DFT results

According to DFT (PBE), AlInO3 [P63/mmc] has a unit cell volume (Z = 2) of 112.5 Å³ and a volume per atom of 11.25 Å³.